When Co$_{87}$Nb$_{13}$ glass is calculated with r2SCAN (remark: a learned potential made the glass; some cells are partly ordered), the vibrational contribution to the entropy at room temperature is 3.67 k_B per atom and the phonon zero-point energy is 35.3 meV per atom.
When amorphous Y35Si30B27Al8 oxide is calculated with r²SCAN+rVV10 (remark: a learned potential made the glass), the vibrational contribution to the entropy at room temperature is 1.89 k_B per atom and the phonon zero-point energy is 94.9 meV per atom.
We ran r²SCAN+rVV10 on amorphous Si$_{41}$N$_{21}$H$_{38}$ (mass density 2.170 g cm⁻³) (remark: a learned potential made the glass) and found that its vibrational contribution to the entropy at room temperature is 1.34 k_B per atom and its phonon zero-point energy is 143 meV per atom.
We ran r2SCAN on Fe$_{73}$Si$_5$B$_{22}$ glass (remark: a learned potential made the glass) and found that its vibrational contribution to the entropy at room temperature is 2.84 k_B per atom and its phonon zero-point energy is 52.3 meV per atom.
We ran r²SCAN+rVV10 on amorphous 5.8Nb$_2$O$_5$·94.2TeO$_2$ (remark: a learned potential made the glass) and found that its vibrational contribution to the entropy at room temperature is 2.85 k_B per atom and its phonon zero-point energy is 62.3 meV per atom.
When amorphous Hf$_{0.55}$Sc$_{0.25}$Al$_{0.2}$O$_{0.71}$N$_{0.71}$ is calculated with r²SCAN+rVV10 (remark: a learned potential made the glass), the vibrational contribution to the entropy at room temperature is 2.26 k_B per atom and the phonon zero-point energy is 72.5 meV per atom.
We ran r²SCAN+rVV10 on amorphous 67.6In$_2$O$_3$·12Al$_2$O$_3$·14.8SnO$_2$·5.6Ga$_2$O$_3$ (remark: a learned potential made the glass) and found that its vibrational contribution to the entropy at room temperature is 2.53 k_B per atom and its phonon zero-point energy is 65.2 meV per atom.
We ran r²SCAN+rVV10 on amorphous Ge42S58 (remark: a learned potential made the glass) and found that its vibrational contribution to the entropy at room temperature is 3.82 k_B per atom and its phonon zero-point energy is 39.2 meV per atom.
When amorphous Si$_{33}$As$_9$Te$_{58}$ is calculated with r²SCAN+rVV10 (remark: a learned potential made the glass), the vibrational contribution to the entropy at room temperature is 4.79 k_B per atom and the phonon zero-point energy is 32.0 meV per atom.
We ran r²SCAN+rVV10 on amorphous Si$_{0.57}$Ba$_{0.27}$B$_{0.16}$O$_{0.582}$N$_{0.712}$ (remark: a learned potential made the glass) and found that its vibrational contribution to the entropy at room temperature is 1.98 k_B per atom and its phonon zero-point energy is 97.4 meV per atom.
When amorphous Ge$_{19}$Si$_{11}$As$_{29}$Se$_{41}$ is calculated with r²SCAN+rVV10 (remark: a learned potential made the glass), the vibrational contribution to the entropy at room temperature is 4.43 k_B per atom and the phonon zero-point energy is 32.2 meV per atom.
When amorphous Sb$_9$Se$_{91}$ is calculated with r²SCAN+rVV10 (remark: a learned potential made the glass), the vibrational contribution to the entropy at room temperature is 5.45 k_B per atom and the phonon zero-point energy is 23.3 meV per atom.
We ran r²SCAN+rVV10 on amorphous Sb$_{14}$Te$_{13}$Se$_{64}$S$_9$ (remark: a learned potential made the glass) and found that its vibrational contribution to the entropy at room temperature is 5.41 k_B per atom and its phonon zero-point energy is 23.4 meV per atom.
When amorphous 67.5HfO$_2$·32.5Ta$_2$O$_5$ is calculated with r²SCAN+rVV10 (remark: a learned potential made the glass), the vibrational contribution to the entropy at room temperature is 2.42 k_B per atom and the phonon zero-point energy is 70.4 meV per atom.
We ran r²SCAN+rVV10 on amorphous 38.4SnO$_2$·18.5Ga$_2$O$_3$·18.5In$_2$O$_3$·24.7ZnO (remark: a learned potential made the glass) and found that its vibrational contribution to the entropy at room temperature is 2.51 k_B per atom and its phonon zero-point energy is 65.4 meV per atom.
When amorphous Hf83Pb12Si5 oxide is calculated with r²SCAN+rVV10 (remark: a learned potential made the glass), the vibrational contribution to the entropy at room temperature is 2.59 k_B per atom and the phonon zero-point energy is 66.6 meV per atom.
We ran r²SCAN+rVV10 on amorphous Ge$_{25}$As$_{45}$Se$_{30}$ (remark: a learned potential made the glass) and found that its vibrational contribution to the entropy at room temperature is 4.58 k_B per atom and its phonon zero-point energy is 28.6 meV per atom.
We ran r²SCAN+rVV10 on amorphous 75.8TiO$_2$·24.2Bi$_2$O$_3$ (remark: a learned potential made the glass) and found that its vibrational contribution to the entropy at room temperature is 2.61 k_B per atom and its phonon zero-point energy is 65.0 meV per atom.
We ran r²SCAN+rVV10 on amorphous Ti38Zr28Y21Lu13 oxide (remark: a learned potential made the glass) and found that its vibrational contribution to the entropy at room temperature is 2.29 k_B per atom and its phonon zero-point energy is 68.5 meV per atom.
We ran r²SCAN+rVV10 on amorphous Hf89Zr11 oxide (remark: a learned potential made the glass) and found that its vibrational contribution to the entropy at room temperature is 2.43 k_B per atom and its phonon zero-point energy is 67.6 meV per atom.
When amorphous Si$_{0.62}$B$_{0.38}$O$_{1.102}$N$_{0.472}$ is calculated with r²SCAN+rVV10 (remark: a learned potential made the glass; the cells have voids), the vibrational contribution to the entropy at room temperature is 1.43 k_B per atom and the phonon zero-point energy is 117 meV per atom.
When amorphous Ge$_{25}$As$_{17}$Te$_{14}$Se$_{44}$ is calculated with r²SCAN+rVV10 (remark: a learned potential made the glass), the vibrational contribution to the entropy at room temperature is 4.94 k_B per atom and the phonon zero-point energy is 26.7 meV per atom.
We ran r²SCAN+rVV10 on amorphous 60TiO$_2$·25Lu$_2$O$_3$·15ZrO$_2$ (remark: a learned potential made the glass) and found that its vibrational contribution to the entropy at room temperature is 2.36 k_B per atom and its phonon zero-point energy is 68.5 meV per atom.
We ran r²SCAN+rVV10 on amorphous Ge$_{33}$Te$_{39}$Se$_{28}$ (remark: a learned potential made the glass) and found that its vibrational contribution to the entropy at room temperature is 5.28 k_B per atom and its phonon zero-point energy is 23.6 meV per atom.
When amorphous 52ZnO·28GeO$_2$·20WO$_3$ is calculated with r²SCAN+rVV10 (remark: a learned potential made the glass), the vibrational contribution to the entropy at room temperature is 2.61 k_B per atom and the phonon zero-point energy is 69.7 meV per atom.
When amorphous 93SiO$_2$·7P$_2$O$_5$ is calculated with r²SCAN+rVV10 (remark: a learned potential made the glass; the cells have voids), the vibrational contribution to the entropy at room temperature is 1.70 k_B per atom and the phonon zero-point energy is 105 meV per atom.
When amorphous Sb20Ge16Se64 is calculated with r²SCAN+rVV10 (remark: a learned potential made the glass), the vibrational contribution to the entropy at room temperature is 5.08 k_B per atom and the phonon zero-point energy is 25.5 meV per atom.
When amorphous Y$_{0.63}$Sc$_{0.21}$Zr$_{0.09}$Hf$_{0.07}$O$_{1.053}$N$_{0.351}$ is calculated with r²SCAN+rVV10 (remark: a learned potential made the glass), the vibrational contribution to the entropy at room temperature is 2.49 k_B per atom and the phonon zero-point energy is 61.8 meV per atom.
When amorphous 68Ta$_2$O$_5$·32Al$_2$O$_3$ is calculated with r²SCAN+rVV10 (remark: a learned potential made the glass), the vibrational contribution to the entropy at room temperature is 2.24 k_B per atom and the phonon zero-point energy is 77.0 meV per atom.
We ran r2SCAN on Co$_{64}$Nb$_{14}$P$_{22}$ glass (remark: a learned potential made the glass) and found that its vibrational contribution to the entropy at room temperature is 3.32 k_B per atom and its phonon zero-point energy is 41.4 meV per atom.
We ran r²SCAN+rVV10 on amorphous Si$_5$B$_{53}$C$_{26}$H$_{16}$ (mass density 2.004 g cm⁻³) (remark: a learned potential made the glass) and found that its vibrational contribution to the entropy at room temperature is 0.904 k_B per atom and its phonon zero-point energy is 148 meV per atom.
When amorphous 68SnO$_2$·14ZnO·12HfO$_2$·6GeO$_2$ is calculated with r²SCAN+rVV10 (remark: a learned potential made the glass), the vibrational contribution to the entropy at room temperature is 2.39 k_B per atom and the phonon zero-point energy is 68.4 meV per atom.